* Ru3Ir in P63/mmc: PET-OMat-S (machine-learned potential) unit cell volume (Z = 2) 111.4 Å³, volume per atom 13.93 Å³
* Mo1 Nb1 O5 in Pmma, No. 51: DFT-PBEsol unit cell volume 171.6 Å³, number of atoms in the cell 14